BaLaMgRuO$_{6}$ (I-4), 99Ru Mössbauer effect; r²SCAN; Ru Mössbauer isomer shift with respect to ruthenium metal 0.06 mm/s; nuclear quadrupole coupling constant of ruthenium -0.04 mm/s; electric field gradient V$_{zz}$ at Ru -0.53 ×10²¹ V/m²; Ru quadrupolar asymmetry parameter η$_{Q}$ 0.06
Ba3SnNb2O9 (P-3m1); HSE06; computed E$_{g}$ (direct) 2.06 eV; computed band gap with SOC 2.04 eV; computed smallest direct gap including spin–orbit coupling (SOC) 2.04 eV
silver indium tungstate (AgInW$_{2}$O$_{8}$) (C2/c); r²SCAN; ⟨q$_{Bader}$⟩(Ag) 0.80 e; ⟨q$_{Bader}$⟩(In) 2.08 e; ⟨q$_{Bader}$⟩(W) 3.10 e; ⟨q$_{Bader}$⟩(O) -1.13 e
MgIn$_{2}$GeN$_{4}$ (I-42m), for T = 600 K; r²SCAN; κ$_{L}$ along a 27 W/(m·K); κ$_{L}$,b 27 W/(m·K); lattice thermal conductivity κ$_{l}$ in the c direction 25 W/(m·K)
Sc$_{3}$RuPd$_{2}$ (P4/mmm); r²SCAN; hyperbolic window width 0.00 eV; interband ε$_{2}$ averaged over 800–2500 nm 27
La16MgNi7Ir8O48 (P-1); r²SCAN+U; cell volume per atom 12 A^3/atom
CaTaB4 (Pbam); r²SCAN, from the optical spectrum; plasma frequency of the Drude term 2.89 eV
RbTl2USe4 (P2/m, No. 10); r²SCAN+rVV10; electron effective mass along the b axis 3.0 m_0; electron effective mass perpendicular to the bc plane 17 m_0
a-Te-Se-Sb-As (31 at.% Se, 19 at.% Sb and 12 at.% As, balance Te); r²SCAN+rVV10 (remark: a learned potential made the glass; its conductivities tend to be high); Cahill-Pohl lower limit to the thermal conductivity at 300 K 0.24 W/(m·K); high-temperature minimum thermal conductivity (Cahill model) 0.24 W/(m·K); longitudinal sound velocity v$_{l}$ 2.16 km s⁻¹; transverse sound velocity v$_{t}$ 1.14 km s⁻¹
InGaZnO4 (P2/m), Ga vacancy, an ordered alloy; r²SCAN (remark: the host may rearrange around v_Ga(0); v_Ga can rearrange into a lower defect); metastable (0/-) level relative to the valence band maximum 0.33 eV
Ti2Mo4ZnGeC4 (P-6m2); r²SCAN; cell volume per atom 12 A^3/atom
Nb$_{2}$SiTe$_{4}$ (P2/m); r²SCAN+rVV10; exfoliation energy (E$_{exf}$) 20.3 meV/Å^2; layer exfoliation energy (ΔE$_{exf}$) 71 meV/atom; density of states D(E$_{F}$) of the free-standing layer 0.18 per eV per atom; monolayer band overlap 0.65 eV; work function W of the 2D sheet 4.60 eV